formula & space group & functional & result \\
\hline
Mg$_{3}$Pd$_{3}$In intermetallic & R$\bar{3}$m, #166 & DFT-r2SCAN & elastic constant (C11) 154 GPa; elastic constant (C12) 77.2 GPa; elastic constant (C13) 59.3 GPa; elastic constant (C33) 139 GPa; elastic constant (C44) 24.3 GPa; elastic constant (C14) 14.7 GPa \\
tantalum ruthenium germanide TaRuGe & P$\bar{6}$m2, #187 & DFT-r2SCAN & elastic constant (C11) 418 GPa; elastic constant (C12) 239 GPa; elastic constant (C13) 100 GPa; elastic constant (C33) 431 GPa; elastic constant (C44) 68.3 GPa \\